Computed values

Compound  Space group  Functional  Net moment [μB/formula unit]
La2Zn2Sn  Cmmm  DFT-r2SCAN  0.00